DFT results

compound & space group & functional & remark & result \\
\hline
MnRu$_3$ & R-3m & PET-OMat-S (machine-learned potential) & not the ground state & unit cell volume (hexagonal axes) 168.4 Å³; number of formula units Z 3 \\
Mn$_3$FeCo$_2$Ni$_2$ & C222 & MEAM (force field) & - & unit cell volume 184.9 Å³; number of formula units Z 2 \\
In3GaS3Se3 & R3 & HSE12 & - & unit cell volume (hexagonal axes) 679.0 Å³; number of atoms in the cell 30; volume per atom 22.63 Å³ \\
ordered Mg$_{0.2}$Hg$_{0.8}$Te & I-4 & DFT (r2SCAN) & - & unit cell volume 702.6 Å³; number of atoms in the cell 20 \\
Dy$_2$Fe$_{17}$C$_3$ & R-3m & DFT (r2SCAN) & - & unit cell volume (hexagonal axes, Z = 3) 821.0 Å³ \\
C15 NbCo$_2$ & Fd-3m & DFT (r2SCAN) & - & unit cell volume 297.0 Å³; number of atoms in the cell 24 \\
KMgAsO$_4$ & I-4 & DFT (r2SCAN) & - & unit cell volume 246.0 Å³; number of formula units Z 2 \\
Pt$_7$Si$_4$ & P-6m2 & MACE-MPA-0 (machine-learned potential) & - & unit cell volume 175.9 Å³; number of atoms in the cell 11 \\
AgAl7 & P4/mmm & hybrid DFT (HSE06) & - & unit cell volume 132.1 Å³; number of atoms in the cell 8 \\
BeZn4SSe4 & R3m & OFR2 & - & unit cell volume (hexagonal axes) 619.0 Å³; number of atoms in the cell 30 \\
Cu$_5$Sn & C2 & MACE-MPA-0 (machine-learned potential) & - & unit cell volume 163.2 Å³; number of atoms in the cell 12; volume per atom 13.60 Å³ \\
SrMgSb & I4/mmm & PBEsol+D3 & - & unit cell volume (12 atoms) 337.4 Å³; volume per atom 28.12 Å³ \\
ZrV2N & P4/nmm & DFT (r2SCAN) & - & unit cell volume 104.2 Å³; number of atoms in the cell 8 \\
CdP & Pbca & DFT-PBE & - & unit cell volume (16 atoms) 352.6 Å³ \\
Pb$_2$ZrO$_5$ & P2$_1$/c & r²SCAN+rVV10 & - & unit cell volume (32 atoms) 473.9 Å³ \\
ZnCd$_2$SeTe$_2$ & P3m1 & DFT (LDA) & - & unit cell volume (6 atoms) 175.0 Å³ \\
Nb$_2$InB & Cmcm & DFT (r2SCAN) & - & unit cell volume 261.9 Å³; number of formula units Z 4 \\
P$_2$H$_4$S$_2$ & C2/c & r²SCAN+D4 & - & unit cell volume 532.2 Å³; number of atoms in the cell 32 \\
Cr3Si-type Nb$_3$Pt & - & DFT (r2SCAN) & - & unit cell volume 138.3 Å³; number of atoms in the cell 8 \\
Pu2Ir3Si & R-3m & DFT (r2SCAN) & - & unit cell volume (hexagonal axes) 312.3 Å³; number of formula units Z 3 \\
K$_2$SnZn$_2$Te$_4$ & C2/m & HISS & - & unit cell volume 596.4 Å³; number of atoms in the cell 18 \\
Pd$_3$Te$_2$ & Cmcm & DFT (r2SCAN) & - & unit cell volume 396.6 Å³; number of formula units Z 4 \\
NiPSe & Pbcn & r²SCAN+rVV10 & - & unit cell volume 410.2 Å³; number of formula units Z 8 \\
Ti6BS13Cl & R3 & HSE06+D3 & - & unit cell volume (hexagonal axes) 1264 Å³; number of atoms in the cell 63; volume per atom 20.06 Å³ \\